Calculated properties

| compound | symmetry | method | interband imaginary permittivity ε″ at 0.5 eV | interband imaginary permittivity ε″ at 0.75 eV | interband imaginary permittivity ε″ at 1 eV | interband imaginary permittivity ε″ at 1.25 eV | interband imaginary permittivity ε″ at 1.5 eV | interband imaginary permittivity ε″ at 2 eV |
|---|---|---|---|---|---|---|---|---|
| CaPd₃B | Cmcm, orthorhombic | r²SCAN | 45 | 32 | 22 | 14 | 14 | 23 |